| Formula | Space group | Theory | Remark | E_mix (ref. Na4Cl3Br and Ag4Cl3Br, both Pm-3m) [meV atom⁻¹] |
|---|---|---|---|---|
| NaAg3Cl3Br | P4/mmm | WC | doubtful: it includes the strain energy of another functional's geometry | 3.129 |